Calculated properties

With RPBE, we obtain for PtCoGe2Si2 (space group R-3m) a unit cell volume (hexagonal axes, 18 atoms) of 292.4 Å³.
Calculations on MgSrLi8B4O12 (space group P2/m) with PBE yield a unit cell volume of 262.7 Å³, a number of formula units Z of 1 and a volume per atom of 10.10 Å³.
Calculations on ordered Hf0.25Ti0.25Zr1.5Pd (space group I4mm) with PBEsol yield a unit cell volume of 453.3 Å³, a number of atoms in the cell of 24 and a volume per atom of 18.89 Å³.
With PET-OMat-S (machine-learned potential), we obtain for BaZrTe3 (space group P63/mmc) a unit cell volume (Z = 2) of 351.0 Å³.
With r2SCAN0, we obtain for CdLi2SiTe2Se2 (space group C2) a unit cell volume (Z = 2) of 427.1 Å³.
With r2SCAN, we obtain for Cu2BeGeSe4 (space group I-42m) a unit cell volume of 324.8 Å³ and a number of atoms in the cell of 16.
Calculations on TiZrGe2Se2 (space group P4mm) with revTPSS yield a unit cell volume of 107.5 Å³ and a number of formula units Z of 1.
Calculations on Rb5PI2 (space group P4/mmm) with PBE+D3 yield a unit cell volume of 430.1 Å³ and a number of atoms in the cell of 8.
With SevenNet-0 (machine-learned potential), we obtain for AlYS3 (space group Imma) a unit cell volume (Z = 4) of 406.0 Å³.
With SevenNet-l3i5 (machine-learned potential), we obtain for AgLaO (space group P4/nmm) a unit cell volume of 135.4 Å³ and a number of formula units Z of 2.
With r2SCAN, we obtain for YBaTe2H (space group P4/mmm) a unit cell volume of 156.9 Å³ and a number of atoms in the cell of 5.
With MACE-MPA-0 (machine-learned potential), we obtain for CoNiTi2O6 (space group R3) a unit cell volume (hexagonal axes) of 316.7 Å³ and a number of formula units Z of 3.
With PET-OMat-S (machine-learned potential), we obtain for Ni3W (space group P63/mmc) a unit cell volume (Z = 2) of 95.19 Å³.
Calculations on ZnCuPdSr (space group R3m) with vdW-DF3-opt2 yield a unit cell volume (hexagonal axes, 12 atoms) of 251.0 Å³.
Calculations on Ag3Pt4W (space group I4/mmm) with HSEsol yield a unit cell volume of 248.1 Å³ and a number of atoms in the cell of 16.
With HSE06, we obtain for Au2ZnSnSeTe3 (space group Cm) a unit cell volume of 483.7 Å³ and a number of formula units Z of 2.
Calculations on In3GaSe4I4 (space group P1) with r2SCAN+D3(BJ) yield a unit cell volume of 410.0 Å³ and a number of formula units Z of 1.
Calculations on CoCrB2O6 (space group R-3) with r2SCAN+U yield a unit cell volume (hexagonal axes) of 249.0 Å³ and a number of atoms in the cell of 30.
Calculations on Mo2ZrO8 (space group P4/nnc) with r2SCAN yield a unit cell volume (Z = 2) of 330.4 Å³.
Calculations on Zr2Al2BaO8 (space group P-3) with r2SCAN yield a unit cell volume of 230.8 Å³, a number of atoms in the cell of 13 and a volume per atom of 17.75 Å³.
With r2SCAN, we obtain for Sr2NiH4 (space group Pnma) a unit cell volume of 373.5 Å³, a number of formula units Z of 4 and a volume per atom of 13.34 Å³.
Calculations on CdSrS2 (space group R-3m) with r2SCAN yield a unit cell volume (hexagonal axes) of 283.7 Å³ and a number of atoms in the cell of 12.
Calculations on Li2LaSiN3 (space group C2/m) with r2SCAN yield a unit cell volume of 394.2 Å³ and a number of formula units Z of 4.
Calculations on CsKPtH2 (space group R3m) with TM yield a unit cell volume (hexagonal axes, Z = 3) of 419.1 Å³.
Calculations on Al4Mo3 (space group I4/mmm) with SOGGA yield a unit cell volume (14 atoms) of 209.6 Å³.
Calculations on TiO2 (space group P3221) with r2SCAN yield a unit cell volume (9 atoms) of 177.0 Å³.
Calculations on Ni2FeMn (space group P4/mmm) with PBE yield a unit cell volume (Z = 1) of 47.39 Å³.
With PBEsol, we obtain for Ti4C2SbTe (space group P-6m2) a unit cell volume of 116.9 Å³ and a number of atoms in the cell of 8.
Calculations on NiAs-type CrTe (space group P63/mmc) with PET-OMat-S (machine-learned potential) yield a unit cell volume (Z = 2) of 93.11 Å³.
Calculations on Hf3NiCoSi4 (space group Cm) with PBEsol yield a unit cell volume (Z = 2) of 264.7 Å³ and a volume per atom of 14.70 Å³.
With r2SCAN+U, we obtain for Cs9Mn5F24 (space group I4/mmm) a unit cell volume (76 atoms) of 1492 Å³ and a volume per atom of 19.63 Å³.
With r2SCAN+U, we obtain for Nb2CuO6 (space group I222) a unit cell volume (36 atoms) of 428.0 Å³.